Calculated properties

Q: What does DFT (PBE) give for ZrP [Fm-3m]?
A: The unit cell volume is 147.9 Å³ and the number of atoms in the cell is 8.

Q: What does DFT (r2SCAN) give for La5ScMg6 [Cmmm]?
A: The unit cell volume is 722.4 Å³ and the number of formula units Z is 2.

Task: estimate the r2SCAN+D4 result for CdSb2I2 [R-3m].
Answer: unit cell volume (hexagonal axes) 549.3 Å³, number of formula units Z 3 and volume per atom 36.62 Å³

Q: What does DFT (r2SCAN) give for MnAu2Ga [Fm-3m]?
A: The conventional cell volume (Z = 4) is 263.1 Å³.

Task: estimate the r2SCAN+D4 result for Ba4Ga4SnSe12 [P-421c].
Answer: unit cell volume 1220 Å³, number of atoms in the cell 42 and volume per atom 29.04 Å³

Q: What does DFT (PBEsol) give for calcium fluoride [Fm-3m]?
A: The volume of the unit cell is 159.3 Å³ and the number of formula units Z is 4.

Task: estimate the PET-OMAD-S (machine-learned potential) result for CsScSeTe [Fmmm].
Answer: unit cell volume (32 atoms) 1133 Å³ and volume per atom 35.41 Å³

Q: What does DFT (r2SCAN) give for PdSn2 [Fm-3m]?
A: The cell volume (Z = 4) is 272.3 Å³ and the volume per atom is 22.69 Å³.

Task: estimate the PET-MAD-S 1.6 (machine-learned potential) result for AuCuCd2Pb2 [F222].
Answer: volume of the conventional unit cell (Z = 4) 534.9 Å³

Q: What does DFT (r2SCAN) give for Zr3C2Cl2 [R-3m]?
A: The unit cell volume (hexagonal axes) is 363.5 Å³, the number of atoms in the cell is 21 and the volume per atom is 17.31 Å³.

Task: estimate the r2SCAN+rVV10 result for ZnGa4P4S [R3m].
Answer: unit cell volume (hexagonal axes, 60 atoms) 1199 Å³ and volume per atom 19.98 Å³

Q: What does optB88-vdW give for cobalt(II) selenide [P6_3/mmc]?
A: The unit-cell volume (4 atoms) is 59.13 Å³.

Q: What does DFT-LDA give for rock-salt lead selenide?
A: The conventional cell volume is 219.1 Å³ and the number of formula units Z is 4.

Q: What does PET-OMAD-S (machine-learned potential) give for Ta3NbN4 [C2]?
A: The unit cell volume is 170.6 Å³ and the number of formula units Z is 2.

Task: estimate the MACE-MPA-0 (machine-learned potential) result for MgHg4S5 [I-4m2].
Answer: unit cell volume 526.6 Å³ and number of formula units Z 2

Q: What does r2SCANh give for In24Al7BN32 [P1]?
A: The conventional cell volume is 894.7 Å³ and the number of atoms in the cell is 64.

Q: What does r2SCAN+rVV10 give for Li2MgBr4 [I-42m]?
A: The volume of the conventional unit cell (14 atoms) is 385.0 Å³.

Q: What does hybrid DFT (HSE06) give for In4P3Sb [Amm2]?
A: The volume of the unit cell is 445.7 Å³, the number of formula units Z is 2 and the volume per atom is 27.86 Å³.

Q: What does MACE-MPA-0 (machine-learned potential) give for Sc2RhPd [P4/mmm]?
A: The unit cell volume (Z = 1) is 69.76 Å³.

Q: What does DFT (PBEsol) give for Fe2Pd5Ni3 [C2/m]?
A: The unit cell volume (20 atoms) is 257.9 Å³ and the volume per atom is 12.89 Å³.

Task: estimate the DFT (r2SCAN) result for Ca2NiPt2 [Immm].
Answer: conventional cell volume 199.1 Å³, number of atoms in the cell 10 and volume per atom 19.91 Å³

Q: What does DFT (r2SCAN) give for GaAl5N3As3 [P3m1]?
A: The unit cell volume is 191.9 Å³ and the number of atoms in the cell is 12.

Task: estimate the r2SCAN+rVV10 result for K3AsO3 [P2_13].
Answer: cell volume (Z = 4) 527.0 Å³

Task: estimate the DFT (r2SCAN) result for Ag3I2ClBr6 [C2/m].
Answer: volume of the conventional unit cell 737.4 Å³ and number of formula units Z 2

Task: estimate the PET-OMAD-S (machine-learned potential) result for PbTaGe2 [Pmm2].
Answer: cell volume 100.1 Å³ and number of atoms in the cell 4

Q: What does OFR2 give for AgRu7 [P4/mmm]?
A: The cell volume V (8 atoms) is 111.2 Å³.

Task: estimate the MACE-MPA-0 (machine-learned potential) result for Ca2Pd3Cu [R-3m].
Answer: conventional cell volume (hexagonal axes, Z = 3) 338.8 Å³ and volume per atom 18.82 Å³

Task: estimate the PET-OMAD-S (machine-learned potential) result for BaAg2InSe4 [I-42m].
Answer: conventional cell volume 423.1 Å³ and number of atoms in the cell 16

Q: What does hybrid DFT (HSE06) give for AlP [Aem2]?
A: The volume of the unit cell (24 atoms) is 522.2 Å³.

Task: estimate the DFT (r2SCAN) result for dinickel germanide [P-1].
Answer: unit cell volume 69.84 Å³ and number of atoms in the cell 6

Q: What does DFT (PBEsol) give for Pd5In [Cmmm]?
A: The unit cell volume (12 atoms) is 182.8 Å³.

Q: What does DFT (r2SCAN) give for Ti2GaAl3 [Cmmm]?
A: The unit-cell volume is 187.6 Å³ and the number of formula units Z is 2.